Calculated properties

* wurtz-stannite AgCd2GaS4, H_i defect: DFT-HSE06 (remark: further charges may be stable) (+1/-1) thermodynamic transition level above the valence band edge 2.14 eV, (+1/-1) thermodynamic transition level below the conduction band edge 0.08 eV
* MgB7 [Imma, No. 74], Si_B defect, 8h site at (0, 0.14, 0.38): r²SCAN with HSE06 band edges (remark: further charges may be stable) (+1/0) thermodynamic transition level above the valence band edge 2.15 eV, (+1/0) thermodynamic transition level below the conduction band edge 0.01 eV
* laurionite-type Pb(OH)I, v_O defect: DFT-HSE06 (+2/0) thermodynamic transition level above the valence band edge 1.31 eV, (+2/0) thermodynamic transition level below the conduction band edge 2.37 eV, (0/-2) thermodynamic transition level above the valence band edge 3.34 eV, (0/-2) thermodynamic transition level below the conduction band edge 0.34 eV
* CsTmS2 [R-3m, No. 166], P_S defect: r²SCAN+rVV10 with HSE06 band edges (remark: 4f levels left out) (0/-1) thermodynamic transition level above the valence band edge 1.33 eV, (0/-1) thermodynamic transition level below the conduction band edge 1.67 eV
* NdGa3(BO3)4 [R32, No. 155], N_O defect, on the 9e position, fractional coordinates 0.59, 0, 0.5: r²SCAN with HSE06 band edges (remark: further charges may be stable; 4f levels left out) (0/-1) thermodynamic transition level above the valence band edge 2.35 eV, (0/-1) thermodynamic transition level below the conduction band edge 4.30 eV
* ZnInGaO4 [R3m], W on Zn's site: r²SCAN with HSE06 band edges (remark: further charges may be stable) (+4/+3) thermodynamic transition level above the valence band edge 2.08 eV
* F₇K₃Zn₂ [I4/mmm], Zn on the K site, site 4e at 0 0 0.18: r²SCAN with HSE06 band edges (+1/-1) thermodynamic transition level above the valence band edge 4.60 eV, (+1/-1) thermodynamic transition level below the conduction band edge 2.03 eV
* ordered Hf0.75Zr0.25O2 [P1, No. 1], N_O defect, 1a position with (x, y, z) = (0.81, 0.75, 0.74): r²SCAN with HSE06 band edges (+3/+2) thermodynamic transition level above the valence band edge 1.02 eV, (+3/+2) thermodynamic transition level below the conduction band edge 4.76 eV, (0/-1) thermodynamic transition level above the valence band edge 1.63 eV, (0/-1) thermodynamic transition level below the conduction band edge 4.15 eV
* As2Se2S [C2/m, No. 12], Se_i defect: r²SCAN+rVV10 with HSE06 band edges (remark: further charges may be stable) (+2/0) thermodynamic transition level above the valence band edge 0.14 eV, (+2/0) thermodynamic transition level below the conduction band edge 0.97 eV
* SrIn2S4 [Fddd], interstitial In: r²SCAN+rVV10 with HSE06 band edges (remark: further charges may be stable) (+3/+2) thermodynamic transition level above the valence band edge 0.82 eV, (+3/+2) thermodynamic transition level below the conduction band edge 2.40 eV, (+2/+1) thermodynamic transition level above the valence band edge 0.82 eV, (+2/+1) thermodynamic transition level below the conduction band edge 2.39 eV, (+1/0) thermodynamic transition level above the valence band edge 3.17 eV, (+1/0) thermodynamic transition level below the conduction band edge 0.04 eV
* ZnP2S6 [C2/c, No. 15], In_Zn defect: DD-RSH-CAM (+1/-1) thermodynamic transition level above the valence band edge 2.20 eV, (+1/-1) thermodynamic transition level below the conduction band edge 1.40 eV, (-1/-3) thermodynamic transition level above the valence band edge 2.45 eV, (-1/-3) thermodynamic transition level below the conduction band edge 1.14 eV
* Ho2Si4CN6 [P2_1/c, No. 14], C_Si defect, on the 4e position, fractional coordinates 0.5, 0.52, 0.25: DFT-HSE06 (remark: 4f levels left out) (+2/0) thermodynamic transition level above the valence band edge 0.92 eV, (+2/0) thermodynamic transition level below the conduction band edge 3.51 eV, (0/-2) thermodynamic transition level above the valence band edge 3.84 eV, (0/-2) thermodynamic transition level below the conduction band edge 0.59 eV
* ζ-Nb2O5, P_Nb defect: DFT-HSE06 (+4/+2) thermodynamic transition level above the valence band edge 1.34 eV, (+4/+2) thermodynamic transition level below the conduction band edge 2.76 eV, (+2/0) thermodynamic transition level above the valence band edge 1.63 eV, (+2/0) thermodynamic transition level below the conduction band edge 2.47 eV, (0/-2) thermodynamic transition level above the valence band edge 4.00 eV, (0/-2) thermodynamic transition level below the conduction band edge 0.09 eV
* tetragonal GeO2, N_O–v_O: DFT-HSE06 (+2/+1) thermodynamic transition level above the valence band edge 1.25 eV, (+2/+1) thermodynamic transition level below the conduction band edge 2.49 eV, (+1/-1) thermodynamic transition level above the valence band edge 3.15 eV, (+1/-1) thermodynamic transition level below the conduction band edge 0.59 eV
* SrZr4(AsO4)6 [R-3], Li on Sr's site: r²SCAN with HSE06 band edges (0/-1) thermodynamic transition level above the valence band edge 1.53 eV, (0/-1) thermodynamic transition level below the conduction band edge 4.87 eV
* Bi2Ti4O11 [C2/c, No. 15], Bi_Ti defect, Wyckoff site 8f, x = 0.15, y = 0.26, z = 0.02: DD-RSH-CAM (+1/-1) thermodynamic transition level above the valence band edge 2.50 eV, (+1/-1) thermodynamic transition level below the conduction band edge 1.95 eV
* chalcopyrite ZnSiP2 [I-42d, No. 122], Tm_Zn defect: DFT-HSE06 (remark: 4f levels left out) (+1/0) thermodynamic transition level above the valence band edge 1.92 eV, (+1/0) thermodynamic transition level below the conduction band edge 0.07 eV
* Cu2Al2Se3S [C2], V on Cu's site: DD-RSH-CAM (+1/0) thermodynamic transition level above the valence band edge 2.53 eV, (+1/0) thermodynamic transition level below the conduction band edge 0.68 eV, (0/-1) thermodynamic transition level above the valence band edge 2.97 eV, (0/-1) thermodynamic transition level below the conduction band edge 0.24 eV
* LaAs2P3 [P2_1/m, No. 11], v_La defect: DFT-HSE06 (0/-1) thermodynamic transition level above the valence band edge 0.02 eV, (0/-1) thermodynamic transition level below the conduction band edge 0.07 eV
* α-Al2O3, C_Al–Ga_Al: DFT-r2SCAN (+3/+2) thermodynamic transition level above the valence band edge -0.37 eV, (+2/+1) thermodynamic transition level above the valence band edge 0.04 eV
* chalcopyrite MgSnP2, Mg_Sn defect: DFT-HSE06 (remark: further charges may be stable) (-1/-2) thermodynamic transition level above the valence band edge 0.62 eV, (-1/-2) thermodynamic transition level below the conduction band edge 1.47 eV
* HfZrO4 [Pc], Sr on Hf's site next to Ta on Hf's site, an ordered alloy: DFT-r2SCAN (remark: the host may rearrange around Sr_Hf–Ta_Hf(+1)) (+1/-1) thermodynamic transition level above the valence band edge 0.26 eV
* CaAl2O4 [P21/m], Ca on Al's site, site 2e at 0.35 0.25 0.87: r²SCAN with HSE06 band edges (remark: further charges may be stable) (0/-1) thermodynamic transition level above the valence band edge 1.61 eV, (0/-1) thermodynamic transition level below the conduction band edge 5.28 eV
* monoclinic HfO2, In_Hf defect: r²SCAN with HSE06 band edges (remark: further charges may be stable) (0/-1) thermodynamic transition level above the valence band edge 0.86 eV, (0/-1) thermodynamic transition level below the conduction band edge 4.83 eV